trigonal LiMgAlF₆ (P312, #149)
functional: HSE
unit-cell volume: 87.12 Å³
number of atoms in the cell: 9

tetragonal Ti₄Rh₅Zn (P4/mmm, #123)
functional: r²SCAN
unit-cell volume: 144.6 Å³
number of formula units Z: 1
volume per atom: 14.46 Å³